First-principles data

crystal & symmetry & method & remark & magnetic moment [μB/formula unit] \\
\hline
RhCo4Ni & P3m1 & DFT-PBE & another spin order may be lower & 7.85 \\